DD-r2SCANH run on RbKCa2Sb2 [P4mm], neutral Rb-on-K antisite, 24-atom cell finished: computed width of the largest electronic gap close to EF = 2.641 eV, computed E_gap (HOMO-LUMO) = 2.641 eV
r2SCAN+rVV10 run on monoclinic Sn2Mg2As3P [C2] finished: elastic constant C46 = 1.3 GPa
DFT-r2SCAN run on (10-12)-oriented hexagonal Zn4HfMg surface [P6/mmm], Zn-terminated, with Zn and MgHf beneath finished: E_surf = 1.39 J/m^2
DFT-PBEsol run on triclinic PbZr2Ca2GeO10 [P1] finished: Voigt–Reuss–Hill shear modulus = 50.13 GPa, VRH Young's modulus = 130.8 GPa, maximum phonon frequency at Γ (simulation cell) = 791.5 cm-1, Poisson's ratio (Voigt–Reuss–Hill average) = 0.304, aggregate compressional wave velocity VP = 5.752 km s⁻¹, transverse sound velocity vt of the polycrystalline aggregate = 3.051 km s⁻¹
PET-OMAD-S (machine-learned potential) run on orthorhombic ZnPb2S2Se [Cmc2_1], biaxially strained by -1.5% in the (001) plane finished: volume per atom = 27.4 Å³/atom
DFT-HSE06 run on tetragonal SnHgAg2S4 [I-42m] finished: formation enthalpy = -0.32 eV/atom
DFT-r2SCAN run on tetragonal AlGaCu2La [P4/nmm] finished: magnitude of the Ga quadrupole coupling constant = 20.3 MHz, max. NQR freq. (Ga) = 10.2 MHz, Vzz(Al) = 0.32 ×10²¹ V/m², ηQ(Al) = 0.00, magnitude of the Al quadrupole coupling constant = 1.12 MHz, max. NQR freq. (Al) = 0.336 MHz
r2SCAN+SOC run on tetragonal NbO5As [P4/n], mobile holes (h⁺) finished: max. power factor/τ (T = 300 K) = 27 ×10¹⁰ W/(m K² s), max. power factor/τ (T = 600 K) = 44 ×10¹⁰ W/(m K² s), max. power factor/τ (T = 900 K) = 51 ×10¹⁰ W/(m K² s)